{"compound": "CaZn(CO3)2", "space_group": "R-3", "method": "DFT (r2SCAN)", "isochoric heat capacity (50 K) [J/(mol K)]": 26, "isochoric heat capacity (100 K) [J/(mol K)]": 75, "isochoric heat capacity (200 K) [J/(mol K)]": 128, "isochoric heat capacity (298 K) [J/(mol K)]": 157, "isochoric heat capacity (600 K) [J/(mol K)]": 207, "isochoric heat capacity (1000 K) [J/(mol K)]": 230}
{"compound": "melt-quenched amorphous W0.64Ta0.24Cu0.12", "method": "DFT (r2SCAN)", "remark": "a learned potential made the glass", "vibrational entropy at 300 K [k_B per atom]": 4.57, "zero-point energy [meV/atom]": 25.7}
{"compound": "NbWZr2S8", "space_group": "P3m1", "system": "at 1 GPa", "method": "PBEsol+DMFT", "electronic heat capacity coefficient γ [mJ/(mol K²)]": 7.91}
{"compound": "In2CrTe4", "space_group": "P-3m1", "method": "r2SCAN+rVV10", "vibrational entropy (50 K) [J/(mol K)]": 68.6, "vibrational entropy (100 K) [J/(mol K)]": 148.4, "vibrational entropy (200 K) [J/(mol K)]": 254.8, "vibrational entropy (298 K) [J/(mol K)]": 322.0, "vibrational entropy (600 K) [J/(mol K)]": 441.7, "vibrational entropy (1000 K) [J/(mol K)]": 530.6}
{"compound": "FeVSe2", "space_group": "P-4m2", "method": "r2SCAN+rVV10", "isochoric heat capacity (50 K) [J/(mol K)]": 27.2, "isochoric heat capacity (100 K) [J/(mol K)]": 58.8, "isochoric heat capacity (200 K) [J/(mol K)]": 84.8, "isochoric heat capacity (298 K) [J/(mol K)]": 92.4, "isochoric heat capacity (600 K) [J/(mol K)]": 98.0, "isochoric heat capacity (1000 K) [J/(mol K)]": 99.2}
{"compound": "LaRh2B2N", "space_group": "I4/mmm", "method": "DFT (r2SCAN)", "energy above hull [meV/atom]": 0.0, "cohesive energy [eV/atom]": 6.39, "states at Fermi level [per eV per atom]": 0.15, "unenhanced Sommerfeld coefficient [mJ/(mol K²)]": 2.16, "density [g/cm³]": 8.36}
{"compound": "MoNi2Si2", "space_group": "P4/mbm", "method": "DFT (r2SCAN)", "energy above hull [meV/atom]": 86, "cohesive energy [eV/atom]": 5.28, "states at Fermi level [per eV per atom]": 0.13, "unenhanced Sommerfeld coefficient [mJ/(mol K²)]": 1.50, "density [g/cm³]": 7.56}
{"compound": "Lu3Sc3V6Ge5Si", "space_group": "Imm2", "system": "double counting: fixed, bands: pbesol, kelvin: 600", "method": "PBEsol+DMFT at 600 K with a fixed double counting", "magnetic ions' share of the states at the poorer edge of the gap by DMFT, taken as 0 if there is no gap or a wide band sets it [%]": 0.00, "electronic heat capacity coefficient by DMFT [mJ/(mol K²)]": 88}